r²SCAN run on SrHfSiO5 in C2/c finished: electron effective mass = 0.87 m_e
r2SCAN + SOC run on TiHfO4 in I-4m2, electron transport finished: thermopower S with 1e+18 carriers/cm³ at 600 K = -645 μV/K, thermopower S with 1e+19 carriers/cm³ at 600 K = -446 μV/K, thermopower S with 1e+20 carriers/cm³ at 600 K = -251 μV/K, thermopower S with 1e+21 carriers/cm³ at 600 K = -73 μV/K
HSE06 run on C12H8CuI2N2O4 in P21/c finished: calculated band gap = 3.36 eV
r²SCAN run on Al3Zr3C5 in P63/mmc, isolated Au impurity (remark: it replaces C; with a chemical potential of -0.48 eV for the replaced atom) finished: dissolution energy from the elemental solute = 2.79 eV
G0W0 from r2SCAN, before the exciton run on Ti2HgCaO6 in I-42m finished: calculated G₀W₀ quasiparticle gap (excitonic effects neglected) = 2.69 eV
r2SCAN with HSE06 band edges run on Pr2MoB2O9 in P-1, F on O's site, site 2i at 0.36 0.06 0.38 (remark: further charges may be stable) finished: full width at half maximum of the emission band at 300 K for hole capture at charge 0 = 0.71 eV
LDA run on SnIn in P4/mmm, uniaxial strain ε = +2% along [100] finished: near-Fermi-level density of states (DOS, window half-width ≈ 0.2 eV) = 0.520 states/eV per atom, mean Fermi velocity ⟨vF⟩ = 10.97 10⁵ m/s
r²SCAN run on IrNiSi in Pnma finished: worst-axis resistivity scaling figure of merit ρ0 × λ = 19.8 ×10⁻¹⁶ Ω m²
r²SCAN run on Zn3IrLa2Ge4 in P-4m2, 193Ir Mössbauer effect finished: Ir isomer shift relative to Ir metal = -0.49 mm/s
r2SCAN + SOC run on Ga2BaTe4 in Cccm (remark: The undoped crystal's own electrons and holes change the coefficient by 10 μV/K or more up to 10¹⁸ per cm³ at 600 K and up to 10¹⁹ at 900 K, and the second set's often at heavier doping and lower temperature too. Those values, of which some even have their sign reversed, hang on the gap, and on giving electrons and holes the same relaxation time. r2SCAN usually makes a gap too narrow. HSE06 gives these bands a gap of 0.95 eV) finished: a-axis electrical conductivity per relaxation time σ/τ of the undoped material at 300 K = 1.2e-05 ×10¹⁸ per Ω m s, a-axis electrical conductivity per relaxation time σ/τ of the undoped material at 600 K = 0.013 ×10¹⁸ per Ω m s, a-axis electrical conductivity per relaxation time σ/τ of the undoped material at 900 K = 0.17 ×10¹⁸ per Ω m s, undoped electrical conductivity over relaxation time along the b axis at 300 K = 1e-05 ×10¹⁸ per Ω m s, undoped electrical conductivity over relaxation time along the b axis at 600 K = 0.011 ×10¹⁸ per Ω m s, undoped electrical conductivity over relaxation time along the b axis at 900 K = 0.15 ×10¹⁸ per Ω m s
r²SCAN run on Sn12Pt4Rb in Im-3, (111) face finished: surface energy γ = 0.71 J m⁻²
r²SCAN run on IrFeZr in Imma finished: mass density = 11.83 g/cm^3, decomposition energy (negative if stable) = 22 meV atom⁻¹, cohesive energy per atom = 6.45 eV atom⁻¹, total density of states (TDOS) at EF = 0.54 per eV per atom
r2SCAN + SOC run on LiH2PO2 in C2/m, positive charge carriers (holes) (remark: The holes are so heavy that they may hop rather than move in bands, which the calculation assumes) finished: thermopower S with 1e+18 carriers/cm³ at 300 K = 723 μV/K, thermopower S with 1e+19 carriers/cm³ at 300 K = 525 μV/K, thermopower S with 1e+20 carriers/cm³ at 300 K = 328 μV/K, thermopower S with 1e+21 carriers/cm³ at 300 K = 147 μV/K
rVV10 run on ZnCdMg2Se4 in R3m finished: formation energy per atom = -0.82 eV atom⁻¹
r2SCAN+U run on NpNiLaO6 in P-31c finished: electron effective mass for density of states calculations = 43 m_e, effective density of states in the conduction band at 300 K = 7.1e+21 cm^-3, separation between the lowest conduction band and the next one of the same spin = 0.01 eV, hole mass = 8.0 m_e, hole density-of-states effective mass = 13 m_e, Nv at 300 K = 1.2e+21 cm^-3
r2SCAN + SOC run on Au2BaSiS4 in I222 finished: Seebeck coefficient at zero doping and 600 K with 1/τ(E) ∝ DOS(E) = -539 μV/K, Seebeck coefficient at zero doping and 900 K with 1/τ(E) ∝ DOS(E) = -373 μV/K
r2SCAN+rVV10 run on UCe3Tl3S8 in R-3m finished: shortest U–S bond length = 2.73 Å, shortest Ce–S bond length = 2.84 Å, shortest Tl–S bond length = 3.24 Å
r2SCAN+rVV10 with HSE06 band edges run on hexagonal MoTe2(0001) with a hexagonal ZnO(10-10) overlayer finished: VBM of the film relative to the substrate = -1.60 eV, CBM of the film relative to the substrate = -0.28 eV
r²SCAN run on PdNa2H4 in I4/mmm finished: mean atomic volume = 12.9 Å^3/atom
r2SCAN+U run on CuAs2O6 in C2/c finished: ⟨μ_spin(Cu)⟩ including induced moments = 1 μB
HSE06 + SOC run on Ca2MgSb2 in Cmc21, holes finished: thermopower S with 1e+18 carriers/cm³ at 900 K = 484 μV/K, thermopower S with 1e+19 carriers/cm³ at 900 K = 338 μV/K, thermopower S with 1e+20 carriers/cm³ at 900 K = 171 μV/K, thermopower S with 1e+21 carriers/cm³ at 900 K = 64 μV/K
HSE06 run on C11H16Cl2HgN4 in P-1 finished: calculated smallest direct gap = 4.74 eV, calculated band gap with SOC = 4.75 eV, calculated direct band gap with SOC = 4.76 eV
HSE06 run on Sc6GeTe3Se2 in C2/m finished: near-Fermi-level density of states (DOS, window half-width ≈ 0.4 eV) = 0.396 states/eV per atom
GFN1-xTB (tight binding) run on GeSi5 in Imm2, uniaxial strain ε = -1.5% along [010] finished: mean atomic volume = 22.2 Å^3/atom
r²SCAN run on Ba2Pb5Te2 in P4/nmm finished: ratio of the two largest principal plasma energies (smaller/larger) = 1, solar absorptivity of a planar surface = 39 %, luminous transmittance in daylight (10 nm film) = 33 %, quasi-static Q_LSPR (−ε1/ε2) at 250 nm = 0.22, power reflection coefficient at 250 nm = 36 %, polarization-dependent reflectance difference (250 nm) = 18 points
HSE06 run on Zr5HfC5 in P-1, neutral vacancy on the Zr sublattice (site 3 of 3), relative to the pure elements, supercell of 33 atoms (remark: doubtful: it includes the strain energy of another functional's geometry) finished: ΔEf = 6.95 eV
r2SCAN+U run on WYSr2O6 in C2/m finished: critical temperature for antiferromagnetic order = 24 K, magnetic transition temperature from mean-field theory (MFT) = 57 K, Curie-Weiss temperature θCW = -58 K, magnon bandwidth = 30 meV, maximum magnon velocity v_max = 21 km/s, lowest spin-wave speed c_min = 1.2 km/s
r²SCAN run on Hg3Zn4S6Se in R3m, at 1 gigapascals (remark: without LO-TO splitting) finished: highest optical phonon frequency at Γ = 343 1/cm
r2SCAN0 run on Ca3V2O8 in Cmce finished: static dielectric constant = 9.4 [experiment: Ca3V2O8 (trigonal, R3c): static permittivity 16.2 (single crystal, in the basal plane, 293 K, at 10 MHz)]
r²SCAN run on ZnAuNi in Cm finished: average interband contribution to Im(ε) in the 800–2500 nm range = 43
r²SCAN run on SrRh6Sb4 in P-6m2 finished: ε2^inter(0.5 eV) = 35, ε2^inter(0.75 eV) = 29, ε2^inter(1 eV) = 23, ε2^inter(1.25 eV) = 25, ε2^inter(1.5 eV) = 24, ε2^inter(2 eV) = 21
r²SCAN run on Ga2Ni8Sb in C2/m, 121Sb Mössbauer effect finished: Sb isomer shift relative to InSb = 3.34 mm/s, Sb quadrupole coupling constant = 2.79 mm/s, electric field gradient Vzz at Sb = -6.36 ×10²¹ V/m², quadrupole asymmetry parameter for antimony = 0.13